DFT results

GeB3 (space group Imma, #74) was studied in r2SCAN + SOC, where its undoped Seebeck coefficient at 900 K equals -394 μV K⁻¹.
Within DFT (PBEsol), a Mg dopant on a W site in scheelite-type barium tungstate (25% Mg-doped) (remark: doubtful: this method may have relaxed the cell to another structure than the given one) is found to have a computed largest E_g near the Fermi energy of 1.543 eV and a computed energy of the lowest unoccupied state relative to the highest occupied state of 0.355 eV.
Within r2SCAN meta-GGA, Ni4Ga3Ge (space group R3, #146) is found to have a formation energy per atom of -0.36 eV/atom.
Within r2SCAN+rVV10, C7H6BrN3O (space group P-1, #2) is found to have an electron density-of-states effective mass of 4.6 m₀, a N_c at room temperature of 2.5e+20 cm⁻³, an energy separation to the next conduction band of 0.11 eV, an effective hole mass of 2.3 m₀, a m_dh* of 2.5 m₀ and a hole effective density of states (Nv) at room temperature of 9.7e+19 cm⁻³.
Within r2SCAN meta-GGA, Na6PdF12 (space group P-1) is found to have an E above hull of 30 meV atom⁻¹, a cohesion energy of 3.40 eV/atom and a ρ of 3.08 g/cm³.
Within HSE06 hybrid DFT, Ba3Hf2O7 (space group I4/mmm) (+0.75% biaxial strain in the (100) plane) is found to have a computed band gap E_g of 5.12 eV.
Within PBEsol+DMFT, CuAu-I-type PtMn (uniaxial strain ε = +0.75% along [100]) is found to have a max. long-lived d moment (PM state) of 3.773 μB and a max. d-shell μ_inst of 3.902 μB.
PbHgS2 (space group P3m1) was studied in DFT (PBEsol), where its lowest optical-branch frequency at the BZ center (negative for an imaginary mode) equals 33.91 cm⁻¹.
Ca4Cu3Zn2P5 (space group P63/mmc) was studied in r2SCAN meta-GGA, where its formation energy per atom equals -0.94 eV/atom.
K2NaNbF6 (space group I4/m, #87) was studied in HSE06 hybrid DFT, where its computed minimum direct energy gap equals 2.36 eV.
Ti2MoFe (space group P4/mmm, #123) was studied in r2SCAN + SOC, where its magnetocrystalline anisotropy constant equals -0.67 MJ/m³.
SrRuCoO6 (space group P312, #149) was studied in mBJ, where its largest local spin magnetic moment μ_spin equals 0.861 μB.
Within r2SCAN meta-GGA, Y4Ge2N (space group I4/mmm) is found to have an imaginary part of the dielectric constant due to interband transitions at 0.5 eV of 37, an imaginary part of the dielectric constant due to interband transitions at 0.75 eV of 19, an imaginary part of the dielectric constant due to interband transitions at 1 eV of 12, an imaginary part of the dielectric constant due to interband transitions at 1.25 eV of 9.0, an imaginary part of the dielectric constant due to interband transitions at 1.5 eV of 11 and an imaginary part of the dielectric constant due to interband transitions at 2 eV of 14.
Gd2MoO3(SeO3)3 (space group P-1, #2) (at T = 300 K) was studied in r2SCAN meta-GGA, where its frequency ω at which the normalized cumulative κ_L of 100 nm grains reaches 50% equals 53 cm⁻¹ and its frequency ω at which the normalized cumulative κ_L of 100 nm grains reaches 90% equals 134 cm⁻¹.
Within r2SCAN meta-GGA, RbCuHfSe2S (space group Cmcm, #63) is found to have a mean force-constant self-term for Rb of 31 N/m, a mean force-constant self-term for Cu of 73 N/m, a mean force-constant self-term for Hf of 131 N/m, a mean force-constant self-term for Se of 116 N/m and a mean force-constant self-term for S of 126 N/m.
Within r2SCAN meta-GGA, Ba4Al3Sn (space group Pmm2, #25) is found to have a plasma energy of 1.71 eV, a square root of the mean-square Fermi velocity of 2.86 ×10⁵ m/s, a ρλ of 52.8 ×10⁻¹⁶ Ω m², a minimum unscreened plasma frequency of 0.79 eV, a largest principal value of ω_p of 2.13 eV and a resistivity × MFP along the best axis of 36.1 ×10⁻¹⁶ Ω m².